Simulation summary

| crystal | symmetry | case | theory | remark | result |
|---|---|---|---|---|---|
| rhombohedral trinickel diselenide (101̄1) deposited on cubic SrTl(110) | - | - | r²SCAN+rVV10 | - | work of separation 1.38 J m-2; shortest nearest-neighbor distance across the interface 2.82 Å; work function of Ni₃Se₂ minus that of SrTl 1.44 eV |
| C₁₄H₁₆N₂O₂S | P1̄ | - | r²SCAN+rVV10 | - | incompressibility 14 GPa |
| CsBaPSe4 | P21/m | - | HSE06 hybrid DFT | - | calculated lowest direct bandgap 2.33 eV; calculated band gap including spin-orbit coupling 2.33 eV |
| Ba₃O₂ | I4₁md | - | r²SCAN+rVV10 | - | oxygen electric field gradient (EFG) asymmetry parameter 0.25 |
| cubic YIr₂(110) deposited on orthorhombic germanium monosulfide (001) | - | - | r²SCAN+rVV10 | this method failed a lab check: work of separation | work of separation 2.50 J m-2 |
| TaMn4Ir | F-43m | - | r2SCAN meta-GGA | - | average Bader volume per Ta atom 14.5 Å3; average Bader volume per Mn atom 11.5 Å3; average Bader volume per Ir atom 21.0 Å3 |
| K₂Zn₂STe₂ | C2/m | - | evGW@r²SCAN | - | calculated E_gap 3.28 eV |
| SrNiC | P4/nmm | - | r²SCAN+rVV10 | - | magnitude of C_Q(Ni) 3.13 MHz; Ni NQR frequency ν_NQR (highest line) 1.57 MHz; V_zz at the C nucleus 0.34 ×10²¹ V/m²; carbon electric field gradient (EFG) asymmetry parameter 0.00 |
| KNaS₂O₇ | P1̄ | - | HSE06 hybrid DFT | - | ion-clamped dielectric constant 2.21; refractive index n 1.49; birefringence Δn 0.045; normal-incidence reflectivity from ε_∞ 0.038; electronic polarizability α_e 10.5 Å³ per formula unit |
| LaPt2Ge2 | P21/c | (001) surface, ending in Pt over LaPtGe | r2SCAN meta-GGA | - | γ_surf 1.16 J m-2 |
| Na3ScF6 | P21/c | F vacancy, site 4e at 0.15 0.18 0.45, in the growth that favours it most | r²SCAN with HSE06 band edges | - | formation energy at the VBM for charge state +1 -6.31 eV; formation energy at the VBM for charge state 0 1.05 eV; formation energy at the VBM for charge state -1 9.39 eV |
| PbS | P21/m | - | r²SCAN+rVV10 | - | d_NN(Pb–S) 2.70 Å |
| YPtCuSi₂ | P4/nmm | - | r2SCAN meta-GGA | - | heat of formation -0.90 eV/atom |
| KHgBe₂F₈ | C2/m | - | r2SCAN meta-GGA | - | electron density-of-states effective mass 13 m_e; N_c at room temperature 1.2e+21 cm⁻³; separation between the lowest conduction band and the next one of the same spin 4.56 eV; m_h* 11 m_e; density of states effective mass of holes 11 m_e; hole effective density of states (Nv) at room temperature 9.1e+20 cm⁻³ |
| trigonal silicon nitride (101̄0) deposited on cubic cesium hydride (110) | - | - | r²SCAN+rVV10 | - | work of separation 2.06 J m-2; shortest nearest-neighbor distance across the interface 1.49 Å; interface dipole potential 1.46 eV |
| tetragonal InGaSb₂(001) [zincblende (100)]/tetragonal cadmium tin arsenide (100) heterojunction, lattice match 3 | - | - | r²SCAN+rVV10 with dielectric-dependent hybrid r²SCAN band edges | not checked against measurements | barrier height for holes going from InGaSb₂ to CdSnAs₂ 0.56 eV; barrier height for electrons going from CdSnAs₂ to InGaSb₂ 0.42 eV |
| NiGeO₃(0001) | R3̄ | 4.5 Å film | HISS | - | largest atomic spin magnetic moment 1.691 μ_B |
| Zr₃FeZn₂ | P4/mmm | - | DFT-LDA | doubtful: it includes the strain energy of another functional's geometry | heat of formation -0.26 eV/atom |
| La2YSi2 | P4/mbm | - | r2SCAN meta-GGA | - | interband imaginary permittivity ε″ at 3 eV 13; interband imaginary permittivity ε″ at 5 eV 9.5 |
| AgCuCdSiS₄ | I4̄ | - | HSE06+D3 | - | magnetization M 0.00 μB/atom |
| Ti₄O₅ | I4/m | - | r2SCAN meta-GGA | - | heat of formation -2.95 eV/atom |
| Ca₂Pd₃Ge₂ | Pmma | - | r2SCAN meta-GGA | - | average net Bader charge per Ca atom 1.42 e; average net Bader charge per Pd atom -0.67 e; average net Bader charge per Ge atom -0.41 e |
| InRhIrO₆ | P3̄1c | - | r2SCAN meta-GGA | - | V_zz at the O nucleus -8.03 ×10²¹ V/m²; oxygen electric field gradient (EFG) asymmetry parameter 0.15; magnitude of C_Q(O) 4.97 MHz; O NQR frequency ν_NQR (highest line) 1.48 MHz |
| GaSbS₃ | Pnma | p-type carriers | r²SCAN+SOC | - | S at carrier concentration 1e+18 cm⁻³ and T = 600 K 742 μV/K; S at carrier concentration 1e+19 cm⁻³ and T = 600 K 543 μV/K; S at carrier concentration 1e+20 cm⁻³ and T = 600 K 345 μV/K; S at carrier concentration 1e+21 cm⁻³ and T = 600 K 151 μV/K |